- Nb3FeB7 [Cmcm, orthorhombic]: DFT (r2SCAN) L* (CIELAB colour) 81, CIE a* 1, CIELAB b* 5, chroma C* 5
- BaRhSbO6 [P312, trigonal]: DFT (r2SCAN) average phonon frequency of the Ba atoms 87 cm⁻¹, average phonon frequency of the Rh atoms 267 cm⁻¹, average phonon frequency of the Sb atoms 215 cm⁻¹, average phonon frequency of the O atoms 432 cm⁻¹
- La2PdPt4Ga3 [P-4m2, tetragonal]: DFT (r2SCAN) principal EFG component Vzz at the La site -4.75 ×10²¹ V/m², EFG asymmetry parameter η at the La site 0.94, modulus of the lanthanum nuclear quadrupole coupling e²Qq/h 23.6 MHz, position of the highest-frequency peak in the lanthanum NQR spectrum 4.58 MHz, principal EFG component Vzz at the Pd site -1.55 ×10²¹ V/m², EFG asymmetry parameter η at the Pd site 0.00
- W (110)/ScPO4 (100): r2SCAN+rVV10 (remark: this method failed a lab check: a work of adhesion's change between two substrates) work of separation (WoS) 1.07 J/m^2, work of adhesion Wad (at most 2γ_metal) 1.07 J/m^2, angle of contact 137 degrees
- hafnium triselenide [P21/m, monoclinic]: HSE06+D3(BJ) softest optical mode frequency at q = 0 (negative if unstable) 51.59 cm⁻¹
- Li4TiSnN4 [C2/m, monoclinic]: DFT (r2SCAN) V/N 9 Å3/atom
- MgFe2SnO6 [R3, rhombohedral]: r2SCAN+U Pugh's ratio B/G 2.14, longitudinal elastic wave velocity (vl) 7.49 km/s, transverse wave speed cT 4.02 km/s, Debye velocity 4.49 km/s, Debye temperature TD 607 K, minimum phonon thermal conductivity 1.8 W/(m·K)
- In5GaSb6 [C222, orthorhombic]: DFT-LDA (remark: doubtful: it includes the strain energy of another functional's geometry) formation energy -0.1 eV per atom
- CaSeO4·2H2O [C2/c, monoclinic], n-type conduction: HSE06 + SOC S (300 K, doping 1e+18 cm⁻³) -427 uV/K, S (300 K, doping 1e+19 cm⁻³) -234 uV/K, S (300 K, doping 1e+20 cm⁻³) -81 uV/K
- LuCdPO [R-3m, rhombohedral], on the lattice of LuZnPO: DFT (PBEsol) theoretical lowest direct band-gap energy E_dir 0.507 eV
- 2H-tungsten(IV) sulfide, n-type conduction: r2SCAN + SOC (remark: The undoped crystal's own electrons and holes change the coefficient by 10 μV/K or more up to 10¹⁸ per cm³ at 900 K, and the second set's often at heavier doping and lower temperature too. Those values hang on the gap, and on giving electrons and holes the same relaxation time. r2SCAN usually makes a gap too narrow. HSE06 gives these bands a gap of 1.60 eV) S (600 K, doping 1e+18 cm⁻³) -720 uV/K, S (600 K, doping 1e+19 cm⁻³) -522 uV/K, S (600 K, doping 1e+20 cm⁻³) -326 uV/K, S (600 K, doping 1e+21 cm⁻³) -144 uV/K
- Rb2Al2P2O [C2/m, monoclinic]: DFT (r2SCAN) average electron effective mass 0.41 m_e
- GdCuO2 [R-3m], at 300 K: DFT (r2SCAN) ω at 50% κph accumulation 45 cm⁻¹, ω at 90% κph accumulation 114 cm⁻¹
- barite-type strontium sulphate: r2SCAN with HSE06 band edges (remark: only lower bounds) p-type pinning level above the valence band edge 1.20 eV, n-type Fermi-level limit below the conduction band edge 2.49 eV
- C [Fd-3m], Ge on C's site next to N on C's site: hybrid DFT (HSE06) (0/+) charge transition level above the VBM 3.60 eV, (0/+) charge transition level below the CBM 1.71 eV, (-/0) charge transition level above the VBM 4.33 eV, (-/0) charge transition level below the CBM 0.98 eV
- CuAu [Pmma, orthorhombic]: N12 theoretical Eg 0.0 eV
- Ba2MnCrO6 [C2/m, monoclinic]: r2SCAN+U distance to the convex hull 53 meV atom⁻¹, ρ_calc 5.78 g/cm³
- HfCo6P4 [P-6m2, hexagonal]: r2SCAN + SOC local orbital moment on Hf for spin quantisation along the a axis -0.008 μB
- Ba4Sr3 [P6/mmm, hexagonal]: DFT (r2SCAN) number of electrons in occupied 5p states per Ba atom 6.0, band center ε_5p − EF of occupied Ba states -14.94 eV
- La2Rh4CuP3 [P-4m2, tetragonal]: DFT (r2SCAN) real permittivity ε′ at 633 nm 0.86, imaginary permittivity ε″ at 633 nm 20
- PdCu4 [I4/m, tetragonal], +2.25% uniaxial strain along [001]: DFT (r2SCAN) softest optical mode frequency at q = 0 (negative if unstable) 144.7 cm⁻¹
- La2SiO4Se [Pbcm, orthorhombic], at 300 K: DFT (r2SCAN) ω at 50% κph accumulation 53 cm⁻¹, ω at 90% κph accumulation 299 cm⁻¹
- YAB (YAl3(BO3)4) [R32], Be on B's site, site 9e at 0.56 0 0.5, in the growth that favours it most: r2SCAN with HSE06 band edges (remark: further charges may be stable) defect formation energy at mid-gap 0.39 eV
- HfVRu2 [Fm-3m, cubic]: DFT (r2SCAN) electronic density of states at the Fermi level N(EF) 0.45 per eV per atom